Calculated properties

Task: estimate the r²SCAN result for ordered CuGaSe0.5S1.5 in C2.
Answer: Ga quadrupolar coupling constant CQ (absolute value) 1.87 MHz, highest ν_NQR(Ga) 1.02 MHz, EFG tensor eigenvalue Vzz for Se -17.7 ×10²¹ V/m² and Se quadrupolar asymmetry parameter ηQ 0.71

Task: estimate the r²SCAN result for Ba3InAlGe2 in Imm2.
Answer: Al quadrupolar coupling constant CQ (absolute value) 1.35 MHz and highest ν_NQR(Al) 0.368 MHz

Q: What does r2SCAN+rVV10 give for Cs2Na2ZrTe4 in C222?
A: The Zr quadrupolar coupling constant CQ (absolute value) is 7.61 MHz, the highest ν_NQR(Zr) is 2.28 MHz, the EFG tensor eigenvalue Vzz for Te is -2.96 ×10²¹ V/m² and the Te quadrupolar asymmetry parameter ηQ is 0.87.

Q: What does r²SCAN give for Hf2RuAu6 in C2/m?
A: The Ru quadrupolar coupling constant CQ (absolute value) is 107 MHz and the highest ν_NQR(Ru) is 29.9 MHz.

Task: estimate the r2SCAN+U result for MgCoTeO6 in P312.
Answer: O quadrupolar coupling constant CQ (absolute value) 7.66 MHz and highest ν_NQR(O) 2.21 MHz

Task: estimate the r2SCAN+rVV10 result for CaLa2Sb2 in P4/mbm.
Answer: La quadrupolar coupling constant CQ (absolute value) 42.6 MHz, highest ν_NQR(La) 9.00 MHz, EFG tensor eigenvalue Vzz for Sb 1.57 ×10²¹ V/m², Sb quadrupolar asymmetry parameter ηQ 0.48, Sb quadrupolar coupling constant CQ (absolute value) 20.6 MHz and highest ν_NQR(Sb) 5.94 MHz

Task: estimate the r²SCAN result for V4ZnGeN2 in P-6m2.
Answer: Ge quadrupolar coupling constant CQ (absolute value) 88.1 MHz, highest ν_NQR(Ge) 14.7 MHz and EFG tensor eigenvalue Vzz for N 0.03 ×10²¹ V/m²

Task: estimate the r²SCAN result for TaNiPt6 in Fmmm.
Answer: Ni quadrupolar coupling constant CQ (absolute value) 16.7 MHz and highest ν_NQR(Ni) 8.34 MHz